InAu₅Cu₆ (space group Cmmm) was studied in r2SCAN, where its formation enthalpy equals -0.06 eV/atom.
Within r2SCAN+rVV10, C18H12AuS12 (space group P-1) is found to have a theoretical bandgap energy of 0.00 eV.